Simulation summary

Ta6Si5 (space group Ibam) was studied in DFT (r2SCAN), where its cell volume equals 680.7 Å³, its number of formula units Z equals 4 and its volume per atom equals 15.47 Å³.